Calculated properties

SrNaN [I4mm, No. 107] / PET-OMAD-S+D3(BJ) (machine-learned potential) / elastic constant C11 119.9 GPa / elastic constant C12 -10.73 GPa / elastic constant C13 38.77 GPa / elastic constant C33 88.65 GPa / elastic constant C44 -141.5 GPa